Cl2 F1 Tb1 (No. 15), electron carriers by r²SCAN + spin-orbit coupling → highest power factor over relaxation time (300 K) 15 ×10¹⁰ W/(m K² s), highest power factor over relaxation time (600 K) 31 ×10¹⁰ W/(m K² s), highest power factor over relaxation time (900 K) 43 ×10¹⁰ W/(m K² s)
Bi2 F4 O1 (No. 15), electron carriers by r²SCAN + spin-orbit coupling → highest power factor over relaxation time (300 K) 8.8 ×10¹⁰ W/(m K² s), highest power factor over relaxation time (600 K) 14 ×10¹⁰ W/(m K² s), highest power factor over relaxation time (900 K) 16 ×10¹⁰ W/(m K² s)
silver cadmium oxide Ag<sub>2</sub>CdO<sub>4</sub> (No. 88), electron carriers by r²SCAN + spin-orbit coupling (remark: The undoped crystal's own electrons and holes change the coefficient by 10 μV/K or more up to 10¹⁹ per cm³ at 900 K, and the second set's often at heavier doping and lower temperature too. Those values hang on the gap, and on giving electrons and holes the same relaxation time. r2SCAN usually makes a gap too narrow. HSE06 gives these bands a gap of 2.15 eV) → highest power factor over relaxation time (300 K) 7.7 ×10¹⁰ W/(m K² s), highest power factor over relaxation time (600 K) 19 ×10¹⁰ W/(m K² s), highest power factor over relaxation time (900 K) 28 ×10¹⁰ W/(m K² s)
Ca1 N1 O2 Ta1 (No. 26), electron carriers by HSE06 + spin-orbit coupling → highest power factor over relaxation time (300 K) 14 ×10¹⁰ W/(m K² s), highest power factor over relaxation time (600 K) 40 ×10¹⁰ W/(m K² s), highest power factor over relaxation time (900 K) 67 ×10¹⁰ W/(m K² s)
O8 Sr1 Te3 (No. 84), holes by HSE06 + spin-orbit coupling → highest power factor over relaxation time (300 K) 19 ×10¹⁰ W/(m K² s), highest power factor over relaxation time (600 K) 33 ×10¹⁰ W/(m K² s), highest power factor over relaxation time (900 K) 43 ×10¹⁰ W/(m K² s)
thallium molybdenum telluride TlMo<sub>3</sub>Te<sub>3</sub> (No. 176), electron carriers by r²SCAN + spin-orbit coupling (remark: The undoped crystal's own electrons and holes change the coefficient by 10 μV/K or more up to 10²⁰ per cm³ at 300 K, up to 10²¹ at 600 K and up to 10²¹ at 900 K, and the second set's often at heavier doping and lower temperature too. Those values, of which some even have their sign reversed, hang on the overlap, and on giving electrons and holes the same relaxation time. r2SCAN can close a real gap. HSE06 gives these bands no gap) → highest power factor over relaxation time (300 K) 2.4 ×10¹⁰ W/(m K² s), highest power factor over relaxation time (600 K) 1.6 ×10¹⁰ W/(m K² s), highest power factor over relaxation time (900 K) 2.3 ×10¹⁰ W/(m K² s)
C2 Ca1 O4 (No. 53), electron carriers by r²SCAN + spin-orbit coupling → highest power factor over relaxation time (300 K) 11 ×10¹⁰ W/(m K² s), highest power factor over relaxation time (600 K) 13 ×10¹⁰ W/(m K² s), highest power factor over relaxation time (900 K) 12 ×10¹⁰ W/(m K² s)
HgIn<sub>2</sub>S<sub>4</sub> thiospinel, holes by r²SCAN + spin-orbit coupling (remark: The undoped crystal's own electrons and holes change the coefficient by 10 μV/K or more up to 10¹⁹ per cm³ at 900 K, and the second set's often at heavier doping and lower temperature too. Those values hang on the gap, and on giving electrons and holes the same relaxation time. r2SCAN usually makes a gap too narrow. HSE06 gives these bands a gap of 1.42 eV) → highest power factor over relaxation time (300 K) 36 ×10¹⁰ W/(m K² s), highest power factor over relaxation time (600 K) 47 ×10¹⁰ W/(m K² s), highest power factor over relaxation time (900 K) 57 ×10¹⁰ W/(m K² s)
lithium tungsten oxide Li<sub>4</sub>WO<sub>5</sub> (No. 2), electron carriers by HSE06 + spin-orbit coupling → highest power factor over relaxation time (300 K) 17 ×10¹⁰ W/(m K² s), highest power factor over relaxation time (600 K) 19 ×10¹⁰ W/(m K² s), highest power factor over relaxation time (900 K) 18 ×10¹⁰ W/(m K² s)
barium strontium magnesium phosphide BaSrMgP<sub>2</sub> (No. 36), electron carriers by HSE06 + spin-orbit coupling → highest power factor over relaxation time (300 K) 7.2 ×10¹⁰ W/(m K² s), highest power factor over relaxation time (600 K) 23 ×10¹⁰ W/(m K² s), highest power factor over relaxation time (900 K) 41 ×10¹⁰ W/(m K² s)
calcium tin telluride CaSn<sub>4</sub>Te<sub>5</sub> (No. 71), electron carriers by HSE06 + spin-orbit coupling → highest power factor over relaxation time (with a coefficient of at least 100 microvolt per K, 300 K) 10 ×10¹⁰ W/(m K² s), highest power factor over relaxation time (with a coefficient of at least 100 microvolt per K, 600 K) 31 ×10¹⁰ W/(m K² s)
potassium beryllium phosphide K<sub>4</sub>BeP<sub>2</sub> (No. 166), electron carriers by r²SCAN + spin-orbit coupling → highest power factor over relaxation time (300 K) 2.4 ×10¹⁰ W/(m K² s), highest power factor over relaxation time (600 K) 6.5 ×10¹⁰ W/(m K² s), highest power factor over relaxation time (900 K) 13 ×10¹⁰ W/(m K² s)